{"compound": "Al5Bi2PSb2", "space_group": "Imm2, no. 44", "method": "HSE06", "calculated band gap Eg [eV]": 1.09}
{"compound": "AgAuK2S2", "space_group": "C2/m, no. 12", "system": "(010)-oriented surface, t_film = 12.6 Å", "method": "r2SCAN+D4", "E_surf [J/m2]": 0.28}
{"compound": "P6/mmm Li3N(11-20) on Imma Zn2SnO4(001) [spinel (100)]", "method": "r2SCAN+rVV10 with HSE06 band edges", "VBO (Li3N − Zn2SnO4) [eV]": 2.13, "CBO (Li3N − Zn2SnO4) [eV]": 1.33}
{"compound": "Zr2MnRu", "space_group": "P4/mmm", "method": "r²SCAN", "volume-normalised absorption cross-section of a small spherical particle in water over 400–700 nm [μm²/μm³]": 14, "volume-normalised absorption cross-section of a small spherical particle in water over 700–1350 nm [μm²/μm³]": 3.9}